DFT results

| Formula | Symmetry | Functional | Lowest zone-centre optic mode frequency (negative when imaginary) [cm^-1] |
|---|---|---|---|
| Ca2Pd2CoNiP4 | C222 | DFT-r2SCAN | 101.0 |